{"formula": "Ti2CeNaO6", "sg": "#155", "xc": "HSE06 hybrid DFT", "calculated band gap [eV]": 2.08}